First-principles data

Calculations on K₂B₄O₇ (P1̄) with LAK yield a conventional cell volume of 617.2 Å³ and a number of atoms in the cell of 52.

With DFT (PBEsol), we obtain for HgZn₃S₂Te₂ (P3m1) a conventional cell volume of 401.4 Å³ and a number of atoms in the cell of 16.

Calculations on Ba₄Zr₂TiNbO₁₂ (I4/mmm) with SevenNet-0 (machine-learned potential) yield a conventional cell volume (Z = 2) of 583.4 Å³.

Calculations on TaV (Cmmm) with DFT (PBEsol) yield a conventional cell volume (4 atoms) of 61.85 Å³ and a volume per atom of 15.46 Å³.

Calculations on ZrSi2 (Cmmm) with r2SCAN meta-GGA yield a conventional cell volume of 203.6 Å³ and a number of atoms in the cell of 12.

With optB88-vdW, we obtain for CsLuZnF₆ (P312) a conventional cell volume of 171.7 Å³ and a number of formula units Z of 1.

With r2SCAN+rVV10, we obtain for BaMg₂CoH₈ (R3̄m) a conventional cell volume (hexagonal axes, 36 atoms) of 356.4 Å³.

With PBE+D3, we obtain for rhombohedral Bi a conventional cell volume (hexagonal axes) of 215.1 Å³ and a number of atoms in the cell of 6.

Calculations on Ba3Ca4Au4 (Immm) with r2SCAN meta-GGA yield a conventional cell volume (22 atoms) of 728.9 Å³.

Calculations on In₂Al₃As₃P₂ (R3m) with AM05 yield a conventional cell volume (hexagonal axes) of 728.9 Å³ and a number of formula units Z of 3.

Calculations on Ga₄N₂PAs (P3m1) with DFT (PBEsol) yield a conventional cell volume (8 atoms) of 128.5 Å³.

With optB86b-vdW, we obtain for Si₂S₃Cl₂ (C2/m) a conventional cell volume of 745.6 Å³ and a number of atoms in the cell of 28.

Calculations on Y6VO12 (R-3) with r2SCAN meta-GGA yield a conventional cell volume (hexagonal axes, Z = 3) of 748.4 Å³.

Calculations on LaCrMnGe2 (P42/mmc) with DFT (PBE) yield a conventional cell volume of 190.9 Å³ and a number of formula units Z of 2.

Calculations on SnSi₄C₅ (Imm2) with DFT (PBEsol) yield a conventional cell volume of 225.7 Å³, a number of formula units Z of 2 and a volume per atom of 11.29 Å³.

Calculations on TiNiCo₂ (P4/mmm) with DFT (PBEsol) yield a conventional cell volume of 44.56 Å³ and a number of formula units Z of 1.